First-principles data

Within r2SCAN+rVV10 with HSE06 band edges, orthorhombic AlInN2 (100) [wurtzite (11-20)] on cubic SiGe (110) is found to have a band offset VBM(AlInN2) − VBM(SiGe) of -1.62 eV and a band offset CBM(AlInN2) − CBM(SiGe) of -0.12 eV.
Within r2SCAN+rVV10 with HSE06 band edges, rhombohedral NaHoS2 (0001) on trigonal MgBr2 (0001) (remark: 4f levels left out) is found to have a band offset VBM(NaHoS2) − VBM(MgBr2) of 4.30 eV and a band offset CBM(NaHoS2) − CBM(MgBr2) of 1.95 eV.
Within r2SCAN+rVV10 with HSE06 band edges, cubic Si (111) on orthorhombic ScAlN2 (010) [wurtzite (10-10)] is found to have a band offset VBM(Si) − VBM(ScAlN2) of 2.13 eV and a band offset CBM(Si) − CBM(ScAlN2) of -0.966 eV.
P42/mnm FeF2(001) on Fm-3m SrSe(100) was studied in r2SCAN+rVV10 with HSE06 band edges, where its band offset VBM(FeF2) − VBM(SrSe) equals 0.0364 eV and its band offset CBM(FeF2) − CBM(SrSe) equals 0.807 eV.
Within r2SCAN+rVV10 with HSE06 band edges, hexagonal BeO (10-10) on cubic SrSe (100) is found to have a band offset VBM(BeO) − VBM(SrSe) of -2.67 eV and a band offset CBM(BeO) − CBM(SrSe) of 3.98 eV.
orthorhombic Ag2SeO4 (001) on rhombohedral double perovskite Ba2BiSbO6 (10-11) was studied in r2SCAN+rVV10 with HSE06 band edges, where its band offset VBM(Ag2SeO4) − VBM(Ba2BiSbO6) equals -0.81 eV and its band offset CBM(Ag2SeO4) − CBM(Ba2BiSbO6) equals -1.48 eV.
Within r2SCAN+rVV10 with HSE06 band edges, orthorhombic MgB7 (001) on orthorhombic AlGaN2 (010) [wurtzite (10-10)] is found to have a band offset VBM(MgB7) − VBM(AlGaN2) of 1.34 eV and a band offset CBM(MgB7) − CBM(AlGaN2) of -0.898 eV.
cubic SrTiO3 (100) on rhombohedral CdCl2 (0001) was studied in r2SCAN+rVV10 with HSE06 band edges, where its band offset VBM(SrTiO3) − VBM(CdCl2) equals 3.74 eV and its band offset CBM(SrTiO3) − CBM(CdCl2) equals 2.22 eV.
Within r2SCAN+rVV10 with HSE06 band edges, rhombohedral Y6WO12 (10-11) on monoclinic AlNbO4 (110) is found to have a band offset VBM(Y6WO12) − VBM(AlNbO4) of 0.45 eV and a band offset CBM(Y6WO12) − CBM(AlNbO4) of -0.25 eV.
Within r2SCAN+rVV10 with HSE06 band edges, rhombohedral BaTiO3 (11-20) on α-SrTa2O6 (100) is found to have a band offset VBM(BaTiO3) − VBM(SrTa2O6) of 0.39 eV and a band offset CBM(BaTiO3) − CBM(SrTa2O6) of -0.74 eV.
Within r2SCAN+rVV10 with HSE06 band edges, rhombohedral SrZrN2 (10-14) on monoclinic ScTaO4 (010) is found to have a band offset VBM(SrZrN2) − VBM(ScTaO4) of 2.65 eV and a band offset CBM(SrZrN2) − CBM(ScTaO4) of -2.00 eV.
Within r2SCAN+rVV10 with HSE06 band edges, Cmcm NaAlF4(010) on Pca21 ZrO2(110) is found to have a band offset VBM(NaAlF4) − VBM(ZrO2) of -3.66 eV and a band offset CBM(NaAlF4) − CBM(ZrO2) of 0.128 eV.
Within r2SCAN+rVV10 with HSE06 band edges, trigonal Te (10-10) on tetragonal CdSnAs2 (110) is found to have a band offset VBM(Te) − VBM(CdSnAs2) of 0.11 eV and a band offset CBM(Te) − CBM(CdSnAs2) of 0.33 eV.
Within r2SCAN+rVV10 with HSE06 band edges, rhombohedral LaAlO3 (11-20) on orthorhombic Na2S5 (011) is found to have a band offset VBM(LaAlO3) − VBM(Na2S5) of -1.81 eV and a band offset CBM(LaAlO3) − CBM(Na2S5) of 0.654 eV.
Within r2SCAN+rVV10 with HSE06 band edges, P63/mmc SrIn2P2(0001) on Fm-3m AgBr(111) is found to have a band offset VBM(SrIn2P2) − VBM(AgBr) of 0.274 eV and a band offset CBM(SrIn2P2) − CBM(AgBr) of -0.668 eV.
trigonal HfS2 (0001) on tetragonal HgCdTe2 (100) [zincblende (110)] was studied in r2SCAN+rVV10 with HSE06 band edges, where its band offset VBM(HfS2) − VBM(HgCdTe2) equals -1.52 eV and its band offset CBM(HfS2) − CBM(HgCdTe2) equals -0.11 eV.
Within r2SCAN+rVV10 with HSE06 band edges, hexagonal BN (0001) on hexagonal Sr3GaN3 (0001) is found to have a band offset VBM(BN) − VBM(Sr3GaN3) of -2.99 eV and a band offset CBM(BN) − CBM(Sr3GaN3) of 1.11 eV.
P42/nmc ZrO2(100) on Pm-3m SrMnO3(100) was studied in r2SCAN+rVV10 with HSE06 band edges, where its band offset VBM(ZrO2) − VBM(SrMnO3) equals -1.03 eV and its band offset CBM(ZrO2) − CBM(SrMnO3) equals 2.71 eV.
Within r2SCAN+rVV10 with HSE06 band edges, monoclinic La2SiO5 (010) on cubic PbTe (100) is found to have a band offset VBM(La2SiO5) − VBM(PbTe) of -2.50 eV.
tetragonal SrS2 (100) on trigonal CaZn2As2 (10-11) was studied in r2SCAN+rVV10 with HSE06 band edges, where its band offset VBM(SrS2) − VBM(CaZn2As2) equals -1.10 eV and its band offset CBM(SrS2) − CBM(CaZn2As2) equals 0.06 eV.
Within r2SCAN+rVV10 with HSE06 band edges, Pm-3m BaSnO3(100) on Cmce LaOS(201) is found to have a band offset VBM(BaSnO3) − VBM(LaOS) of -2.64 eV and a band offset CBM(BaSnO3) − CBM(LaOS) of -2.57 eV.
Within r2SCAN+rVV10 with HSE06 band edges, Nowotny–Juza LiZnP (110) on cubic InP (110) is found to have a band offset VBM(LiZnP) − VBM(InP) of 0.504 eV and a band offset CBM(LiZnP) − CBM(InP) of 0.974 eV.
Within r2SCAN+rVV10 with HSE06 band edges, Pnma YScO3(100) on Pm-3m LaAlO3(110) is found to have a band offset VBM(YScO3) − VBM(LaAlO3) of -0.30 eV and a band offset CBM(YScO3) − CBM(LaAlO3) of 1.13 eV.
Within r2SCAN+rVV10 with HSE06 band edges, cubic GeTe (100) on rhombohedral CaCN2 (01-12), coincidence cell 2 is found to have a band offset VBM(GeTe) − VBM(CaCN2) of 2.13 eV and a band offset CBM(GeTe) − CBM(CaCN2) of -2.44 eV.